Simulation summary

compound & symmetry & method & real part of the dielectric constant at a wavelength of 633 nm & imaginary relative permittivity (2nk) at 633 nm \\
\hline
YMgPtAu & F-43m & DFT (r2SCAN) & -9.4 & 5.1 \\
Ni2ZnAl & P4/mmm & DFT (r2SCAN) & -5.0 & 11 \\
BaGe₄Ru₄ & I4/m & DFT (r2SCAN) & 4.8 & 19 \\
Ni₂RhRu₂ & C2/m & DFT (r2SCAN) & -32 & 44 \\
InSi₂Y₂ & P4/mbm & DFT (r2SCAN) & 5.0 & 25 \\
CaMg₄Si₂ & P4₂/mnm & DFT (r2SCAN) & 8.2 & 28 \\
BiTe₂Y₃ & Immm & r2SCAN+rVV10 & 4.8 & 4.2 \\
RuRh6Zn & P4/mmm & DFT (r2SCAN) & -34 & 37 \\
ordered Ba₀.₅Ca₀.₅Ni₂Si & P-6m2 & DFT (r2SCAN) & -2.7 & 11 \\
SrLa2Ag3 & P4/mmm & DFT (r2SCAN) & -3.7 & 11 \\
BaGe₂Sr₂Zn₂ & R-3m & r2SCAN+rVV10 & 5.3 & 16 \\
Ag₂InZr & Fm-3m & DFT (r2SCAN) & 2.4 & 14 \\